Computed values

crystal & space group & system & theory & result \\
\hline
Sr$_{3}$Ni$_{2}$Ir$_{7}$ & R$\bar{3}$m & - & r2SCAN & interband ε2 (0.5 eV) 79; interband ε2 (0.75 eV) 63; interband ε2 (1 eV) 54; interband ε2 (1.25 eV) 46; interband ε2 (1.5 eV) 42; interband ε2 (2 eV) 32 \\
Ti(CO$_{3}$)$_{2}$ (titanium(IV) carbonate) & P2$_{1}$/c & (010)-oriented surface, O-terminated, with Ti beneath, from the bulk band edges & HSE06 & surface electron affinity 7.02 eV \\
Sn$_{3}$GeO$_{5}$ & P2$_{1}$ & p-type carriers & HSE06 + SOC & Seebeck coefficient at 900 K (doping 1e+18 per cm³) 635 μV/K; Seebeck coefficient at 900 K (doping 1e+19 per cm³) 437 μV/K; Seebeck coefficient at 900 K (doping 1e+20 per cm³) 247 μV/K; Seebeck coefficient at 900 K (doping 1e+21 per cm³) 95 μV/K \\
wurtzite-derived Zn$_{3}$WN$_{4}$ & - & - & r2SCAN & compliances at 0 K (S11) 5.46 1/TPa; compliances at 0 K (S22) 5.53 1/TPa; compliances at 0 K (S33) 4.66 1/TPa; compliances at 0 K (S12) -2.08 1/TPa; compliances at 0 K (S13) -1.29 1/TPa; compliances at 0 K (S23) -1.28 1/TPa \\
Sc2Nb3Si3 & Amm2 & - & r2SCAN & states at the Fermi level 0.39 per eV per atom \\
TiVO$_{4}$ & P2/c & - & r2SCAN+U & magnetisation 0.19 T \\
CrOF & Cmcm & - & r2SCAN+U+rVV10 & electron mass (along a) 0.58 m_e; electron mass (along c) 6.7 m_e; electron mass (along b) 17 m_e \\
C$_{18}$H$_{18}$Cl$_{2}$N$_{2}$O$_{2}$ & P$\bar{1}$ & - & r2SCAN+rVV10 shifted to the HSE06 gap & refractive index at 589 nm (at 19° from a) 1.68; refractive index at 589 nm (at 21° from b) 1.87; refractive index at 589 nm (at 32° from c) 2.00 \\
V2WAl & Ama2 & - & r2SCAN & Curie temperature 88 K; mean field temperature 105 K; Curie Weiss temperature 98 K \\
monoclinic MnSb$_{2}$S$_{4}$ & - & at 300 K & r2SCAN+rVV10 & lattice thermal conductivity 2.0 W/(m K); isotopically pure lattice thermal conductivity 2.0 W/(m K); lattice thermal conductivity in 100 nm grains 1.6 W/(m K); lattice thermal diffusivity 1.2 mm²/s; isochoric heat capacity 1.65 MJ/(m³ K); heat capacity weighted anharmonic linewidth percent of frequency 4.5 \\
Ge2SeS & P21/m & - & HSE06 + SOC & undoped conductivity over relaxation time (best conducting, 900 K) 0.0021 ×10¹⁸ per Ω m s; undoped conductivity over relaxation time (second, 900 K) 0.0014 ×10¹⁸ per Ω m s; undoped conductivity over relaxation time (third, 900 K) 0.0012 ×10¹⁸ per Ω m s \\
ordered AlP$_{0.75}$As$_{0.25}$ & I$\bar{4}$2m & +1.2% uniaxial strain along [001] & PBEsol & energy relative to the unstrained cell 0.746 meV/atom; uniaxial stress, positive in tension 0.983 GPa \\
CsMnIn$_{2}$Cl$_{5}$ & I4/mcm & - & r2SCAN+U+rVV10 & electrons per atom (filled shells, In 5p) 0.8; electrons per atom (filled shells, Cl 3p) 5.6; band centre from the valence band top (filled shells, Cl 3p) -2.86 eV \\
Cs$_{4}$Sr$_{3}$Br$_{10}$ & I4/mmm & - & r2SCAN+rVV10 & bulk over shear modulus 2.26; longitudinal sound speed 2.76 km/s; transverse sound speed 1.45 km/s; mean sound speed 1.62 km/s; Debye temperature 139 K; minimum lattice thermal conductivity 0.26 W/(m K) \\
CaRhTeO6 & P-31c & - & r2SCAN & energy of formation -1.61 eV/atom \\
Ag$_{2}$ZnF$_{6}$ & P2$_{1}$/c & - & HSE06 & calculated band gap 2.83 eV \\
HfNbN & P4/nmm & - & r2SCAN & states at the Fermi level 0.49 per eV per atom \\
HfSnPtS$_{6}$ & P$\bar{3}$1c & - & rev-vdW-DF2 & energy of formation -0.84 eV/atom \\
Bi2ScCrO6 & P21/c & - & r2SCAN+U & largest spin moment within a sphere 2.44 μB; mean spin splitting in the top 1 eV of filled states 0.042 eV; mean spin splitting in the bottom 1 eV of empty states 0.038 eV; best other order less best altermagnet 0.4 meV per magnetic atom \\
Zr$_{3}$GeSi & Cmmm & - & r2SCAN+rVV10 & volume 19.0 Å³/atom \\
Bi$_{3}$Mn$_{2}$O$_{7}$ & Cm & - & r2SCAN+U shifted to the HSE06 gap & refractive index at 589 nm (nearly perpendicular to the bc plane) 2.76; refractive index at 589 nm (along b) 2.49; refractive index at 589 nm (at 8° from c) 3.74 \\
CePt$_{2}$Ge$_{2}$ & P4/nmm & - & r2SCAN & net moment 0.00 μB/atom \\
Hf$_{2}$CuGe$_{2}$ & C2/m & - & r2SCAN & mean interband ε2 from 800 to 2500 nm 27 \\
BaSbO3 & C2/m & +2.25% uniaxial strain along [001] & HSE06 & mean electron mass 0.27 m_e \\